Computed values

[r2SCAN+D3(BJ)] AlGaInTe₃ (Cm, No. 8): volume of the unit cell (24 atoms) = 781.1 Å³
[r2SCAN+U] As₂Bi₁₄Mg₃Ni₅O₄₈ (Cmmm, No. 65): unit cell volume (Z = 2) = 1763 Å³
[DFT-PBEsol] CdMgO₄Zn₂ (I4̄m2, No. 119): volume of the unit cell = 169.2 Å³, number of atoms in the cell = 16, volume per atom = 10.57 Å³
[PET-MAD-S 1.6 (machine-learned potential)] As₄MgSi₂Zn (Pc, No. 7): volume of the conventional unit cell = 360.9 Å³, number of formula units Z = 2
[DFT-HSE06] AlCs₂FH₄ (P4/mmm, No. 123): cell volume V (Z = 1) = 162.1 Å³
[DFT (LDA)] Nb₂Se₆Ti (R3̄, No. 148): volume of the unit cell (hexagonal axes, Z = 3) = 555.2 Å³
[MACE-MPA-0 (machine-learned potential)] MgHf2In3 (P4/mmm): volume of the unit cell (6 atoms) = 131.7 Å³
[DFT (LDA)] SnTe₂ (Fd3̄m, No. 227): unit cell volume = 1411 Å³, number of atoms in the cell = 48, volume per atom = 29.41 Å³
[r2SCAN+rVV10] ClHOYb (P6₃mc, No. 186): volume of the conventional unit cell = 123.6 Å³, number of atoms in the cell = 8, volume per atom = 15.45 Å³
[DFT-r2SCAN] Hf₄N₆Y (Cmcm, No. 63): cell volume (44 atoms) = 545.6 Å³
[DFT-r2SCAN] Al₃P₂Sb (I4̄m2, No. 119): unit cell volume = 278.3 Å³, number of atoms in the cell = 12
[Vashishta (force field)] O₂Si (P2₁2₁2₁, No. 19): volume of the conventional unit cell = 325.1 Å³, number of atoms in the cell = 24, volume per atom = 13.55 Å³